Simulation summary

Within DFT-PBE, tetragonal Hf2InCsO6 (P4/mmm, #123) is found to have a unit cell volume (10 atoms) of 142.7 Å³.
Within PET-MAD-S 1.6+D3(BJ) (machine-learned potential), BiScSeTe2 (R3m) is found to have a unit-cell volume (hexagonal axes, 15 atoms) of 443.6 Å³ and a volume per atom of 29.57 Å³.
orthorhombic Ti3LiCN3 (Pmmm, #47) was studied in DFT (r2SCAN), where its volume of the unit cell equals 75.68 Å³, its number of formula units Z equals 1 and its volume per atom equals 9.460 Å³.
cubic Zn4TeCl6 (F-43m, #216) was studied in DFT (r2SCAN), where its conventional cell volume equals 1437 Å³ and its number of atoms in the cell equals 44.
cubic CdSr3F8 (Pm-3m, #221) was studied in DFT-PBE, where its unit cell volume (Z = 1) equals 192.3 Å³.
Within r2SCAN+rVV10, YPaBr8 (Cm) is found to have a unit-cell volume (Z = 2) of 668.0 Å³.
Within MACE-MPA-0 (machine-learned potential), monoclinic Sr4BaN2O2 (C2/m, #12) is found to have a unit-cell volume (Z = 2) of 402.1 Å³.
rhombohedral calcium hafnate (CaHfO3) (R3c, #161) was studied in hybrid DFT (HSE06), where its unit cell volume (hexagonal axes, Z = 6) equals 391.2 Å³.
Within optB86b-vdW, hexagonal Cs2W3O12Te (P63, #173) is found to have a cell volume (Z = 2) of 579.6 Å³ and a volume per atom of 16.10 Å³.
Within DFT (r2SCAN), tetragonal Ti3Mn2N5 (P4/nmm, #129) is found to have a volume of the conventional unit cell (60 atoms) of 588.0 Å³.
monoclinic nickel cobalt sulfide (NiCo2S4) (C2/m, #12) was studied in DFT-PBE, where its conventional cell volume equals 198.1 Å³ and its number of atoms in the cell equals 14.
Ir5CuAl4 (P4/mmm) was studied in MACE-MPA-0 (machine-learned potential), where its volume of the conventional unit cell (Z = 1) equals 135.4 Å³.